DFT results

compound & symmetry & system & method & formation energy [eV per atom] \\
\hline
orthorhombic Ti3AlN & Cmcm & - & DFT-r2SCAN & -1.1 \\
tetragonal MnAu4 & I4/mmm & - & DFT-r2SCAN & -0.1 \\
AlB2-type HoB2 & - & - & revTPSS & -0.7 \\
Ta2S & - & 2D sheet & DFT-r2SCAN & -0.7 \\